Calculated properties

[GW (G0W0 from r2SCAN)] MgSe₄Zn₃ (#121): computed least direct gap = 3.14 eV, quasiparticle weight at valence top = 0.78, quasiparticle weight at conduction bottom = 0.81, computed band gap with spin-orbit coupling = 3.02 eV, computed least direct gap with spin-orbit coupling = 3.02 eV